DFT results

- Nb3 O8 [Pmma, orthorhombic]: HSE size of the largest magnetic moment inside any oxygen atomic sphere 0.24 μB
- In1 Ir1 O4 [P21/c, monoclinic]: HSE size of the largest magnetic moment inside any iridium atomic sphere 0.80 μB, size of the largest magnetic moment inside any oxygen atomic sphere 0.14 μB
- Cd1 Cr2 O14 P4 [P-1, triclinic]: HSE size of the largest magnetic moment inside any chromium atomic sphere 2.42 μB
- TlTiVF6 [C2/c]: HSE size of the largest magnetic moment inside any vanadium atomic sphere 2.28 μB, size of the largest magnetic moment inside any titanium atomic sphere 0.73 μB
- La2 Ni1 O6 Pt1 [C2/m, monoclinic]: HSE size of the largest magnetic moment inside any nickel atomic sphere 1.68 μB
- Ni4As3SeS4 [R3]: HSE size of the largest magnetic moment inside any nickel atomic sphere 1.26 μB, size of the largest magnetic moment inside any arsenic atomic sphere 0.13 μB
- Ba7 Ca2 Cr2 Mn3 O20 [C2/m, monoclinic]: HSE size of the largest magnetic moment inside any manganese atomic sphere 2.59 μB, size of the largest magnetic moment inside any chromium atomic sphere 0.76 μB
- Co4 O13 Sr6 [C2/m, monoclinic]: HSE size of the largest magnetic moment inside any cobalt atomic sphere 2.94 μB, size of the largest magnetic moment inside any oxygen atomic sphere 0.35 μB
- Ag1 Ce2 O2 Se2 [P-4m2, tetragonal]: HSE size of the largest magnetic moment inside any cerium atomic sphere 0.63 μB
- La3AcCu2O8 [P4mm]: HSE size of the largest magnetic moment inside any copper atomic sphere 0.65 μB
- Li3SrCrN3 [R-3]: HSE size of the largest magnetic moment inside any chromium atomic sphere 0.67 μB
- F8 K1 Zr2 [C2/m, monoclinic]: HSE size of the largest magnetic moment inside any zirconium atomic sphere 0.24 μB
- KV4O10 [Cm]: HSE size of the largest magnetic moment inside any vanadium atomic sphere 0.38 μB
- Ca2 Cr1 F8 Sr1 [Pmmm, orthorhombic]: HSE size of the largest magnetic moment inside any chromium atomic sphere 3.33 μB
- Au1 F6 Zr1 [P-1, triclinic]: HSE size of the largest magnetic moment inside any gold atomic sphere 0.65 μB
- BaCoFeCmO6 [Cm, monoclinic]: HSE largest absolute value of the integrated magnetization in a Cm atomic sphere 6.62 μB, size of the largest magnetic moment inside any iron atomic sphere 3.62 μB, size of the largest magnetic moment inside any cobalt atomic sphere 1.90 μB
- Al6 B4 Cu2 O17 [Cm, monoclinic]: HSE size of the largest magnetic moment inside any copper atomic sphere 0.76 μB, size of the largest magnetic moment inside any oxygen atomic sphere 0.13 μB